We ran PBEsol on a substitutional Ta impurity at the Nb site (Ta_Nb) in NbMo5 (space group C2/m) (1 in 6) and found that its substitution energy E_sub is -0.14 eV.
We ran PBEsol+D3(BJ) on a substitutional Rb impurity at the Ba site (Rb_Ba) in BaMgB2O5 (space group C2) (1 in 6) (remark: doubtful: it includes the strain energy of another functional's geometry) and found that its substitution energy E_sub is 5.02 eV.
When a substitutional Cl impurity at the Se site (Cl_Se) in cinnabar-type HgSe (1 in 12) is calculated with HSE06+D3(BJ) (remark: doubtful: it includes the strain energy of another functional's geometry), the substitution energy E_sub is 0.30 eV.
We ran HSE06 on Pt substituting for Al (site 2 of 2) in D022 TiAl3 (space group I4/mmm) (1 in 27) and found that its substitution energy E_sub is -0.93 eV.
When a potassium dopant on a rubidium site in perovskite URbO3 (1/8 substitution) is calculated with MACE-MPA-0 (machine-learned potential), the substitution energy E_sub is -0.18 eV.
When Co substituting for Si in ZnSiO3 (space group Ibam) (1 in 8) is calculated with r2SCAN (remark: doubtful: it includes the strain energy of another functional's geometry), the substitution energy E_sub is 7.11 eV.
We ran LDA on a substitutional Re impurity at the W site (Re_W) in WGe2 (space group I4/mmm) (1 in 9) (remark: doubtful: it includes the strain energy of another functional's geometry) and found that its substitution energy E_sub is 0.22 eV.
We ran PBEsol on a substitutional Fe impurity at the Ga site (Fe_Ga) in In3Ga2Te5 (space group C2/m) (1 in 6) and found that its substitution energy E_sub is 0.86 eV.
When a substitutional Pt impurity at the Au site (Pt_Au) in Li2AuSn2 (space group Fddd) (1 in 6) is calculated with PBEsol, the substitution energy E_sub is -0.40 eV.
When a substitutional Sn impurity at the In site (Sn_In) in LaScIn (space group P4/nmm) (1 in 8) is calculated with LDA (remark: doubtful: it includes the strain energy of another functional's geometry), the substitution energy E_sub is -0.78 eV.
When a substitutional Rh impurity at the Nb site (Rh_Nb) in cubic Laves phase NbCo2 (1 in 8) is calculated with PBEsol, the substitution energy E_sub is -0.16 eV.
When a substitutional Na impurity at the Ca site (Na_Ca) in KCaCl3 (space group Cmcm) (1 in 6) is calculated with r²SCAN+D3(BJ) (remark: doubtful: it includes the strain energy of another functional's geometry), the substitution energy E_sub is 5.23 eV.
When a substitutional Ag impurity at the Mg site (Ag_Mg) (14-fold site) in Mg4Zn3 (space group P6/mmm) (1 in 24) is calculated with PBEsol, the substitution energy E_sub is -0.23 eV.
When Cd substituting for Al in Ca2AlO4 (space group I4/mmm) (1 in 5) is calculated with HSE06, the substitution energy E_sub is 6.52 eV.
We ran r2SCAN on a substitutional La impurity at the Ca site (La_Ca) in kutnohorite CaMnC2O6 (1 in 4) and found that its substitution energy E_sub is 1.66 eV.
When a substitutional Pd impurity at the Pt site (Pd_Pt) (site 1 of 7) in Pt11Al5 (space group P2/m) (1 in 22) is calculated with r²SCAN+SOC (remark: doubtful: it includes the strain energy of another functional's geometry), the substitution energy E_sub is 0.06 eV.
We ran vdW-DF2 on a substitutional Fe impurity at the Nb site (Fe_Nb) in m-LaNbO4 (1 in 4) (remark: doubtful: it includes the strain energy of another functional's geometry) and found that its substitution energy E_sub is 7.08 eV.
When a substitutional As impurity at the Ge site (As_Ge) (next to 1 C) in Ge5Si9C2 (space group Pmm2) (1 in 20) is calculated with PET-OMat-S (machine-learned potential), the substitution energy E_sub is 0.35 eV.
When a substitutional Sc impurity at the Ca site (Sc_Ca) in rock-salt CaO (space group Fm-3m) (1 in 16) is calculated with r2SCAN (remark: doubtful), the substitution energy E_sub is 0.68 eV.
When Sc substituting for Ga (site 2 of 2) in γ-GaSe (space group R3m) (1 in 14) is calculated with vdW-DF-C09 (remark: doubtful: it includes the strain energy of another functional's geometry), the substitution energy E_sub is -1.02 eV.
When a substitutional Pd impurity at the Cu site (Pd_Cu) (site 2 of 4) in Y3Cu8Ga (space group Cm) (1 in 24) is calculated with PBEsol, the substitution energy E_sub is -1.14 eV.
When a substitutional Ta impurity at the vanadium site (Ta_V) in HfTiV2Ge2 (space group I4mm) (1 in 10) is calculated with r2SCAN, the substitution energy E_sub is 0.18 eV.
We ran MACE-MPA-0 (machine-learned potential) on a substitutional Au impurity at the Ir site (Au_Ir) (next to 4 In and 8 Ir) in Ir6InAl (space group P4/mmm) (1 in 24) and found that its substitution energy E_sub is -0.05 eV.
When a substitutional Sb impurity at the Pt site (Sb_Pt) in PtTe2 (space group P-3m1) (1 in 9) is calculated with PBEsol (remark: doubtful: it relaxed to a cell whose proportions differ from the given one's by over 8%), the substitution energy E_sub is 1.44 eV.
We ran PBEsol on a substitutional Cl impurity at the F site (Cl_F) in LiWF6 (space group Fm-3m) (1 in 24) and found that its substitution energy E_sub is 2.33 eV.
We ran PET-OMAD-S (machine-learned potential) on a substitutional Ge impurity at the In site (Ge_In) in La3InO (space group R-3m) (1 in 7) and found that its substitution energy E_sub is -0.23 eV.
We ran r2SCAN on a substitutional Ta impurity at the Zr site (Ta_Zr) in MgZrRhIn (space group F-43m) (1 in 16) (remark: doubtful) and found that its substitution energy E_sub is 1.54 eV.
When a substitutional Sn impurity at the In site (Sn_In) (4-fold site) in ScIn2S4 (space group Imma) (1 in 8) is calculated with HSE06 (remark: doubtful: it includes the strain energy of another functional's geometry), the substitution energy E_sub is 0.07 eV.
We ran PBEsol on a substitutional W impurity at the Sc site (W_Sc) (next to 2 As and 3 S) in Sc8As4S3 (space group C2/m) (1 in 16) and found that its substitution energy E_sub is 4.40 eV.
We ran PET-MAD-S 1.6 (machine-learned potential) on a substitutional Ag impurity at the Ir site (Ag_Ir) in MoIr3 (space group P63/mmc) (1 in 18) and found that its substitution energy E_sub is 2.14 eV.
When a substitutional Ru impurity at the Pb site (Ru_Pb) in rock-salt PbSe (space group Fm-3m) (1 in 16) is calculated with HSE06 (remark: doubtful: it includes the strain energy of another functional's geometry), the substitution energy E_sub is 2.42 eV.
We ran PBEsol on a substitutional Ga impurity at the As site (Ga_As) (4-fold site) in Sr2MgRh4As3 (space group C222) (1 in 9) and found that its substitution energy E_sub is 0.47 eV.